Calculated properties

glassy Si–C–H (43 at.% Si, 19 at.% C and 38 at.% H, 2.251 g/cm3) by r2SCAN+rVV10 (remark: a learned potential made the glass) -> Young's modulus 98.265 GPa, mean bond length 2.117 Å, formation energy 0.131 eV/atom, pressure 6.243 GPa
glassy C0.41N0.3Si0.29 (2.181 g/cm3) by r2SCAN+rVV10 (remark: a learned potential made the glass) -> Young's modulus 147.724 GPa, mean coordination 3.160, mean bond length 1.686 Å, formation energy -0.113 eV/atom, pressure -3.329 GPa
amorphous C53Si47 at 2.746 g/cm³ by r2SCAN+rVV10 (remark: a learned potential made the glass) -> Young's modulus 276.984 GPa, mean bond length 1.909 Å, formation energy 0.201 eV/atom, pressure -9.932 GPa
glassy Si0.59B0.26N0.15 (2.320 g/cm3) by r2SCAN+rVV10 (remark: a learned potential made the glass) -> Young's modulus 131.205 GPa, mean coordination 3.983, mean bond length 2.057 Å, formation energy 0.000 eV/atom, pressure -2.301 GPa